Computed values

[PET-OMat-S+D3(BJ) (machine-learned potential)] Sb6S3Se2Te4 in Cm, at 4.5 GPa: lowest optical phonon at the zone centre (negative if imaginary) = 45.62 cm⁻¹